Computed values

compound, symmetry, method, energy offset between the first and second valence bands [eV]
C14H12O8SZn, P2/c, r2SCAN+rVV10, 0.00
C12H20O5, C2, r2SCAN+rVV10, 0.20
ILi2Na3O6, C2/m, r²SCAN, 0.10
C10H15NO2, P-1, r2SCAN+rVV10, 0.14
BeLiP, P4/nmm, r²SCAN, 0.00
CaPRbS4, P2_1/m, r2SCAN+rVV10, 0.12
K3DySc2Te6, C2/m, r2SCAN+rVV10, 0.00
C16H22Br2N2, P-1, r2SCAN+rVV10, 0.02
Ge2O6Ti, C2/c, r²SCAN, 0.07
C12H13N3O2S, P-1, r2SCAN+rVV10, 0.10
Cl7In2Mg2Rb, C2/m, r2SCAN+rVV10, 0.12
C4H8Cl2N8Zn, P-1, r2SCAN+rVV10, 0.02
AsBeHSr, P3m1, r²SCAN, 0.23
RbTlI2, R-3m, r2SCAN+rVV10, 0.52
Ag4Bi2O5, Pnna, r²SCAN, 0.00
RbInH4, I41/a, r²SCAN, 0.42
O2RaSr, R-3m, r²SCAN, 0.03
C15H12CdN4O4, P-1, r2SCAN+rVV10, 0.01
CsF6H3Pb, R-3, r²SCAN, 1.54
Cl4In2KRb, P2/m, r2SCAN+rVV10, 0.31
CeCl8Rb2, C2/m, r2SCAN+rVV10, 0.13
TlAsTe2, R3m, r2SCAN+rVV10, 0.23
Br4GaLiNa2, Imma, r2SCAN+rVV10, 0.00
C3H5N5, P2_1/c, r2SCAN+rVV10, 0.00